{"compound": "Al2CaIrPt", "space_group": "No. 129", "method": "DFT (r2SCAN)", "E_above_hull [meV per atom]": 35, "energy of cohesion [eV atom⁻¹]": 5.41, "DOS at the Fermi level [per eV per atom]": 0.36, "unenhanced Sommerfeld coefficient γ [mJ/(mol K²)]": 4.25, "density [g cm⁻³]": 8.69, "E_form (SOC) [eV atom⁻¹]": -0.978}
{"compound": "CuKSe3Te", "space_group": "No. 11", "method": "r2SCAN+rVV10", "E_above_hull [meV per atom]": 46, "energy of cohesion [eV atom⁻¹]": 3.06, "DOS at the Fermi level [per eV per atom]": 0.15, "unenhanced Sommerfeld coefficient γ [mJ/(mol K²)]": 2.10, "density [g cm⁻³]": 4.87, "E_form (SOC) [eV atom⁻¹]": -0.443}
{"compound": "AgFeHf2", "space_group": "No. 123", "method": "DFT (r2SCAN)", "E_above_hull [meV per atom]": 100, "energy of cohesion [eV atom⁻¹]": 5.13, "DOS at the Fermi level [per eV per atom]": 0.70, "unenhanced Sommerfeld coefficient γ [mJ/(mol K²)]": 6.64, "density [g cm⁻³]": 12.16, "E_form (SOC) [eV atom⁻¹]": -0.068}
{"compound": "La2Cu4AlSi3", "space_group": "P-4m2", "method": "DFT (r2SCAN)", "E_above_hull [meV per atom]": 23, "energy of cohesion [eV atom⁻¹]": 4.67, "DOS at the Fermi level [per eV per atom]": 0.35, "unenhanced Sommerfeld coefficient γ [mJ/(mol K²)]": 8.1, "density [g cm⁻³]": 6.17}
{"compound": "CInNbV", "space_group": "No. 164", "method": "PBEsol+DMFT", "electronic specific-heat coefficient γ [mJ/(mol K²)]": 7.920}
{"compound": "CoNi", "space_group": "No. 129", "method": "DFT (r2SCAN)", "E_above_hull [meV per atom]": 27, "energy of cohesion [eV atom⁻¹]": 4.69, "DOS at the Fermi level [per eV per atom]": 0.83, "unenhanced Sommerfeld coefficient γ [mJ/(mol K²)]": 3.94, "density [g cm⁻³]": 9.20}
{"compound": "CoInLa", "space_group": "No. 62", "method": "DFT (r2SCAN)", "E_above_hull [meV per atom]": 207, "energy of cohesion [eV atom⁻¹]": 3.92, "DOS at the Fermi level [per eV per atom]": 0.40, "unenhanced Sommerfeld coefficient γ [mJ/(mol K²)]": 2.79, "density [g cm⁻³]": 7.49}
{"compound": "Cu2Ni7", "space_group": "No. 189", "system": "(10-10) facet, 5.9 Å thick film", "method": "PBEsol+DMFT", "electronic specific-heat coefficient γ [mJ/(mol K²)]": 236.16}
{"compound": "O7P2V", "space_group": "No. 43", "method": "r2SCAN+U", "constant-volume heat capacity at 50 K [J/(mol K)]": 24, "constant-volume heat capacity at 100 K [J/(mol K)]": 61, "constant-volume heat capacity at 200 K [J/(mol K)]": 119, "constant-volume heat capacity at 298 K [J/(mol K)]": 155, "constant-volume heat capacity at 600 K [J/(mol K)]": 210, "constant-volume heat capacity at 1000 K [J/(mol K)]": 233}
{"compound": "Ru3Ta", "space_group": "No. 187", "method": "DFT (r2SCAN)", "lattice vibrational entropy at 50 K [J/(mol K)]": 12.0, "lattice vibrational entropy at 100 K [J/(mol K)]": 42.8, "lattice vibrational entropy at 200 K [J/(mol K)]": 96.8, "lattice vibrational entropy at 298 K [J/(mol K)]": 133.2, "lattice vibrational entropy at 600 K [J/(mol K)]": 200.8, "lattice vibrational entropy at 1000 K [J/(mol K)]": 251.6}
{"compound": "Au2In4TiZr", "space_group": "No. 65", "method": "PBEsol+DMFT", "electronic specific-heat coefficient γ [mJ/(mol K²)]": 9.472}
{"compound": "AlCo2Ti3", "space_group": "No. 123", "method": "DFT (r2SCAN)", "E_above_hull [meV per atom]": 48, "energy of cohesion [eV atom⁻¹]": 4.90, "DOS at the Fermi level [per eV per atom]": 0.56, "unenhanced Sommerfeld coefficient γ [mJ/(mol K²)]": 7.98, "density [g cm⁻³]": 5.59}
{"compound": "CaZn2Ga2", "space_group": "I4/mmm", "method": "DFT (r2SCAN)", "E_above_hull [meV per atom]": 0.0, "energy of cohesion [eV atom⁻¹]": 2.55, "DOS at the Fermi level [per eV per atom]": 0.31, "unenhanced Sommerfeld coefficient γ [mJ/(mol K²)]": 3.65, "density [g cm⁻³]": 5.48}
{"compound": "Bi2CuTi6", "space_group": "No. 189", "method": "DFT (r2SCAN)", "E_above_hull [meV per atom]": 39, "energy of cohesion [eV atom⁻¹]": 4.23, "DOS at the Fermi level [per eV per atom]": 0.69, "unenhanced Sommerfeld coefficient γ [mJ/(mol K²)]": 14.58, "density [g cm⁻³]": 7.61, "E_form (SOC) [eV atom⁻¹]": -0.143}
{"compound": "Zr6CoS2", "space_group": "Pnnm", "method": "DFT (r2SCAN)", "E_above_hull [meV per atom]": 0.0, "energy of cohesion [eV atom⁻¹]": 5.88, "DOS at the Fermi level [per eV per atom]": 0.80, "unenhanced Sommerfeld coefficient γ [mJ/(mol K²)]": 17.01, "density [g cm⁻³]": 6.52}
{"compound": "Nb2CuAl3", "space_group": "P63/mmc", "method": "PBEsol+DMFT", "electronic specific-heat coefficient γ [mJ/(mol K²)]": 5.238}
{"compound": "IrSb3S6", "space_group": "P21/m", "method": "r2SCAN+rVV10", "constant-volume heat capacity at 50 K [J/(mol K)]": 68, "constant-volume heat capacity at 100 K [J/(mol K)]": 137, "constant-volume heat capacity at 200 K [J/(mol K)]": 206, "constant-volume heat capacity at 298 K [J/(mol K)]": 228, "constant-volume heat capacity at 600 K [J/(mol K)]": 244, "constant-volume heat capacity at 1000 K [J/(mol K)]": 247}
{"compound": "Ba2MgSe5Zr", "space_group": "No. 36", "method": "r2SCAN+rVV10", "lattice vibrational entropy at 50 K [J/(mol K)]": 53.1, "lattice vibrational entropy at 100 K [J/(mol K)]": 143.1, "lattice vibrational entropy at 200 K [J/(mol K)]": 273.6, "lattice vibrational entropy at 298 K [J/(mol K)]": 357.3, "lattice vibrational entropy at 600 K [J/(mol K)]": 510.3, "lattice vibrational entropy at 1000 K [J/(mol K)]": 624.6}
{"compound": "Al2CoFe", "space_group": "No. 51", "method": "DFT (r2SCAN)", "E_above_hull [meV per atom]": 41, "energy of cohesion [eV atom⁻¹]": 4.49, "DOS at the Fermi level [per eV per atom]": 0.47, "unenhanced Sommerfeld coefficient γ [mJ/(mol K²)]": 4.44, "density [g cm⁻³]": 5.94}
{"compound": "CoPt6Ni5", "space_group": "Cmmm", "method": "PBEsol+DMFT", "electronic specific-heat coefficient γ [mJ/(mol K²)]": 98.77}
{"compound": "SnZr2", "space_group": "No. 194", "method": "DFT (r2SCAN)", "E_above_hull [meV per atom]": 30, "energy of cohesion [eV atom⁻¹]": 5.41, "DOS at the Fermi level [per eV per atom]": 0.24, "unenhanced Sommerfeld coefficient γ [mJ/(mol K²)]": 1.71, "density [g cm⁻³]": 7.54, "E_form (SOC) [eV atom⁻¹]": -0.534}
{"compound": "Ca2InSi2", "space_group": "Cmmm", "method": "DFT (r2SCAN)", "E_above_hull [meV per atom]": 51, "energy of cohesion [eV atom⁻¹]": 3.68, "DOS at the Fermi level [per eV per atom]": 0.35, "unenhanced Sommerfeld coefficient γ [mJ/(mol K²)]": 4.10, "density [g cm⁻³]": 3.48}
{"compound": "NiPRh", "space_group": "No. 129", "method": "DFT (r2SCAN)", "lattice vibrational entropy at 50 K [J/(mol K)]": 5.1, "lattice vibrational entropy at 100 K [J/(mol K)]": 21.3, "lattice vibrational entropy at 200 K [J/(mol K)]": 54.3, "lattice vibrational entropy at 298 K [J/(mol K)]": 79.2, "lattice vibrational entropy at 600 K [J/(mol K)]": 128.4, "lattice vibrational entropy at 1000 K [J/(mol K)]": 165.9}
{"compound": "Co0.75B0.2Ta0.05 amorphous alloy", "method": "DFT (r2SCAN)", "remark": "a learned potential made the glass", "vibrational entropy at 300 K [k_B per atom]": 3.10, "zero-point energy per atom [meV per atom]": 47.8}
{"compound": "Rb2Sb3Te6", "space_group": "No. 12", "method": "a learned potential, harmonic, on a structure that the potential relaxed and DFT didn't", "upper-to-lower edge frequency ratio of the lowest phonon band gap (machine-learning potential, 1 if no gap)": 1, "zero-point energy from a machine-learned potential [meV per atom]": 15.7, "vibrational entropy at 298 K by a learned potential [J/(mol K)]": 551}
{"compound": "CuNa3S8Ti3", "space_group": "No. 166", "method": "DFT (r2SCAN)", "E_above_hull [meV per atom]": 69, "energy of cohesion [eV atom⁻¹]": 4.32, "DOS at the Fermi level [per eV per atom]": 0.39, "unenhanced Sommerfeld coefficient γ [mJ/(mol K²)]": 13.7, "density [g cm⁻³]": 3.08}
{"compound": "AgAu3Ca2Zn4", "space_group": "No. 115", "method": "DFT (r2SCAN)", "E_above_hull [meV per atom]": 26, "energy of cohesion [eV atom⁻¹]": 2.79, "DOS at the Fermi level [per eV per atom]": 0.39, "unenhanced Sommerfeld coefficient γ [mJ/(mol K²)]": 9.2, "density [g cm⁻³]": 8.70, "E_form (SOC) [eV atom⁻¹]": -0.481}
{"compound": "Ba2CuIn7", "space_group": "No. 115", "method": "DFT (r2SCAN)", "E_above_hull [meV per atom]": 59, "energy of cohesion [eV atom⁻¹]": 2.90, "DOS at the Fermi level [per eV per atom]": 0.31, "unenhanced Sommerfeld coefficient γ [mJ/(mol K²)]": 7.4, "density [g cm⁻³]": 6.63}
{"compound": "Ca3Mn2O14Si4", "space_group": "No. 15", "method": "r2SCAN+U", "lattice vibrational entropy at 50 K [J/(mol K)]": 18, "lattice vibrational entropy at 100 K [J/(mol K)]": 83, "lattice vibrational entropy at 200 K [J/(mol K)]": 237, "lattice vibrational entropy at 298 K [J/(mol K)]": 375, "lattice vibrational entropy at 600 K [J/(mol K)]": 692, "lattice vibrational entropy at 1000 K [J/(mol K)]": 964}
{"compound": "LaZn4", "space_group": "No. 139", "method": "DFT (r2SCAN)", "E_above_hull [meV per atom]": 7, "energy of cohesion [eV atom⁻¹]": 2.33, "DOS at the Fermi level [per eV per atom]": 0.67, "unenhanced Sommerfeld coefficient γ [mJ/(mol K²)]": 7.85, "density [g cm⁻³]": 6.87}
{"compound": "ScNbGe", "space_group": "P4/nmm", "system": "(001) surface, 7.4 Å film", "method": "PBEsol+DMFT", "electronic specific-heat coefficient γ [mJ/(mol K²)]": 7.845}
{"compound": "AuMoSe4", "space_group": "No. 10", "method": "PBEsol+DMFT", "electronic specific-heat coefficient γ [mJ/(mol K²)]": 9.084}